Calculated properties

CrOF (space group Pmmn) (start: r²SCAN) was studied in spin-polarised G0W0 from r2SCAN (with r2SCAN+U's spin-orbit coupling added), where its band gap by G0W0 from r2SCAN with spin-orbit coupling equals 3.76 eV, its splitting of the conduction edge between the spins by G0W0 from r2SCAN with spin-orbit coupling equals 0.00 eV and its margin from the conduction edge up to the lowest empty d level by G0W0 from r2SCAN with spin-orbit coupling equals 0.00 eV.